Calculated properties

Al8SbAs7 (F-43m)
functional: r2SCAN shifted to the HSE06 gap
direct absorption at 589 nm: 0.23 per μm
efficiency of an ideal solar cell 0.5 μm thick by direct absorption: 11.3 %

Rb2AgInCl6 double perovskite (Fm-3m)
functional: r2SCAN+rVV10 shifted to the HSE06 gap
direct absorption at 589 nm: 0.00 per μm
efficiency of an ideal solar cell 0.5 μm thick by direct absorption: 5.4 %

Ru1 S1 Se1 (No. 198)
functional: r2SCAN shifted to the HSE06 gap
direct absorption at 589 nm: 0.81 per μm
efficiency of an ideal solar cell 0.5 μm thick by direct absorption: 13.9 %

Ba3AsCl3 (Pm-3m)
functional: r2SCAN+rVV10 shifted to the HSE06 gap
direct absorption at 589 nm: 10 per μm
efficiency of an ideal solar cell 0.5 μm thick by direct absorption: 29.9 %

Ba1 Cs2 O6 Os1 (No. 225)
functional: r2SCAN shifted to the HSE06 gap
direct absorption at 589 nm: 0.00 per μm
efficiency of an ideal solar cell 0.5 μm thick by direct absorption: 8.1 %

Bi1 K3 Se3 (No. 198)
functional: r2SCAN shifted to the HSE06 gap with spin–orbit coupling
direct absorption at 589 nm: 0.00 per μm
efficiency of an ideal solar cell 0.5 μm thick by direct absorption: 12.1 %

Bi1 K1 Na2 (No. 225)
functional: r2SCAN+rVV10 shifted to the HSE06 gap
direct absorption at 589 nm: 12 per μm
efficiency of an ideal solar cell 0.5 μm thick by direct absorption: 15.2 %